First-principles data

Crystal; Space group; Theory; Remark; Result
Li2In2SiSe6; Cc; r²SCAN; -; net moment 0.00 μB/formula unit
FeIn2; No. 69; GGA-PBE; -; total magnetic moment 0.00 μB/formula unit
CdIrTeO6; P-31c; r²SCAN; -; magnetic moment 1.00 μB per formula unit
CrO6Pr2V; No. 123; GGA-PBE; another spin order may be lower; magnetic moment 8.93 μB per formula unit
GaAl2Te3; C2/m; r²SCAN; -; magnetic moment 0.00 μB per formula unit
O6RuSi; No. 2; r²SCAN+rVV10; the magnetic order is undecided; net magnetic moment 2.0 μB/formula unit
Hf2MoO6; No. 2; r²SCAN+U; the magnetic order is undecided; magnetic moment per formula unit 2.00 μB
Al3PSe3; No. 8; HSE; -; total spin moment per formula unit 0.00 μB
SSe3VW; No. 156; PBE+D3(BJ); another spin order may be lower; magnetic moment 0.88 μB/formula unit
Co3Hf2Ni; No. 166; r²SCAN; -; net moment per formula unit 3.26 μB
Nb3O6Yb; No. 182; r²SCAN; -; magnetic moment per formula unit 0.00 μB
CoMg2Zn3; No. 166; r²SCAN; -; magnetic moment 0.00 μB per formula unit
Cu4F12Sr; No. 204; r²SCAN; -; magnetic moment 0.00 μB per formula unit
MgAlF5·2H2O; Imma; r²SCAN+rVV10; -; net moment 0.00 μB per formula unit
Nb5Se8; No. 12; r²SCAN+rVV10; -; net magnetic moment 0.00 μB/formula unit
Au2Cu2O3; No. 141; r²SCAN; "doubtful; other calculations of this phase find no net moment"; magnetic moment per formula unit 1.95 μB
CCl2La2; No. 164; r²SCAN+rVV10; -; magnetic moment 0.00 μB per formula unit
CuY3; No. 63; r²SCAN; -; total spin moment 0.00 μB per formula unit
EuP2Ru4; No. 136; PBE+U; another spin order may be lower; magnetic moment 6.75 μB per formula unit
FeGaMn; No. 194; GGA-PBE; -; magnetic moment 4.91 μB/formula unit
CsAl6O2N5; I-42m; r²SCAN+rVV10; -; total spin moment 0.00 μB per formula unit
Bi2O3; No. 15; r²SCAN; -; total spin moment per formula unit 0.00 μB
Ta3GaB4; Pmmn; r²SCAN; -; total magnetic moment 0.00 μB/formula unit
HO3PSn; No. 14; r²SCAN+rVV10; -; net magnetic moment per formula unit 0.00 μB
inverse Heusler CoFe2Si; -; r²SCAN; -; net moment 5.25 μB per formula unit
BiInS2; No. 11; r²SCAN+rVV10; -; magnetic moment 0.00 μB per formula unit
AlHf3N5; Cm; r²SCAN; -; net magnetic moment 0.00 μB/formula unit
langbeinite-type Cs2Mg2Mo3O12; -; r²SCAN+rVV10; -; magnetic moment 0.00 μB/formula unit
Ag2F6Se; No. 136; r²SCAN+rVV10; -; net moment 0.00 μB/formula unit
BaMn2P2; No. 139; DFT-LDA; -; magnetic moment 2.26 μB per formula unit
CoNi2Ga; P4/mmm; DFT-LDA; -; magnetic moment 1.70 μB per formula unit
Mn2FeCo9; P4/mmm; GGA-PBE; another spin order may be lower; magnetic moment 21.60 μB per formula unit